First-principles data

We ran r2SCAN on Mg3PtAg (space group Cmcm) and found that its unit-cell volume (Z = 4) is 351.2 Å³.

When PdNi$_{3}$In$_{6}$ (space group P3m1) is calculated with SevenNet-0 (machine-learned potential), the unit-cell volume (Z = 1) is 187.1 Å³ and the volume per atom is 18.71 Å³.

When KSbSeTe (space group R3m) is calculated with PET-MAD-S 1.6 (machine-learned potential), the unit cell volume (hexagonal axes, Z = 3) is 393.1 Å³.

When LiTaIrAl (space group F$\bar{4}$3m) is calculated with MACE-MPA-0 (machine-learned potential), the conventional cell volume (16 atoms) is 231.8 Å³.

When Hf3S4Se2 (space group Cm) is calculated with LDA, the cell volume V is 382.7 Å³ and the number of formula units Z is 2.

When SrTi$_{2}$SnO$_{6}$ (space group R3m) is calculated with r2SCAN, the volume of the conventional unit cell (hexagonal axes) is 369.3 Å³, the number of formula units Z is 3 and the volume per atom is 12.31 Å³.

We ran rVV10 on Ge$_{3}$S$_{4}$Se$_{2}$ (space group P$\bar{3}$m1) and found that its unit-cell volume is 193.6 Å³, its number of atoms in the cell is 9 and its volume per atom is 21.51 Å³.

We ran PBE on VNbO$_{4}$ (space group Cmmm) and found that its volume of the conventional unit cell is 133.8 Å³ and its number of formula units Z is 2.

When Te$_{6}$AsP$_{7}$ (space group Pm) is calculated with rev-vdW-DF2, the unit-cell volume (14 atoms) is 326.8 Å³.

When Mn$_{3}$Rh (space group Pm$\bar{3}$m) is calculated with PBEsol, the conventional cell volume (Z = 1) is 44.81 Å³.

When CeRu4B4 (space group I41/acd) is calculated with r2SCAN, the volume of the unit cell is 842.4 Å³ and the number of formula units Z is 8.

When CuAl$_{2}$CGe (space group P3m1) is calculated with PBE, the unit cell volume (5 atoms) is 75.21 Å³.

We ran PET-MAD-S 1.6 (machine-learned potential) on WTeSO$_{9}$ (space group P3m1) and found that its unit-cell volume (12 atoms) is 141.6 Å³ and its volume per atom is 11.80 Å³.

When RbKCu2H4 (space group F-43m) is calculated with PBEsol, the cell volume V (32 atoms) is 446.3 Å³.

When PtNi$_{3}$O$_{6}$ (space group R3) is calculated with TM, the volume of the conventional unit cell (hexagonal axes, Z = 3) is 292.8 Å³.

When Ni$_{2}$PdIn$_{3}$ (space group Cmmm) is calculated with PBEsol, the cell volume (12 atoms) is 214.3 Å³.

We ran r2SCAN on Ti$_{6}$TaIn$_{5}$ (space group Cmmm) and found that its cell volume V is 456.2 Å³ and its number of formula units Z is 2.

When MgSc$_{2}$O (space group R3m) is calculated with MACE-MPA-0 (machine-learned potential), the cell volume V (hexagonal axes) is 207.1 Å³ and the number of formula units Z is 3.

We ran r2SCAN on MgGa2GeN4 (space group Pmn21) and found that its unit cell volume (Z = 2) is 184.6 Å³.

We ran PBE+D3(BJ) on VSnS$_{3}$Se (space group P3m1) and found that its conventional cell volume is 124.0 Å³ and its number of atoms in the cell is 6.

We ran r2SCAN on BaHf(PO4)2 (space group C2/m) and found that its unit cell volume is 357.1 Å³ and its number of formula units Z is 2.

We ran r2SCANh on KHoO$_{2}$ (space group R$\bar{3}$m) and found that its cell volume (hexagonal axes) is 188.2 Å³ and its number of formula units Z is 3.

We ran r2SCANh on LaTiN2F (space group Cc) and found that its volume of the conventional unit cell is 259.2 Å³, its number of formula units Z is 4 and its volume per atom is 12.96 Å³.

When PdGeF$_{8}$ (space group C2) is calculated with r2SCAN, the volume of the unit cell (20 atoms) is 234.2 Å³.